Simulation summary

crystal; space group; functional; result
Mg2ZnTe3 (100); Cmc21; band alignment in G0W0 (on r2SCAN's bands); "surface ionisation potential of the most stable crystal face from one-shot GW 6.89 eV; E_vac − E_CBM (G_0W_0) 3.26 eV"
MgNbO4 (010); P-1; band alignment in G0W0 (on r2SCAN's bands); "surface ionisation potential of the most stable crystal face from one-shot GW 6.98 eV; surface one-shot GW electron affinity at the most stable facet 1.69 eV"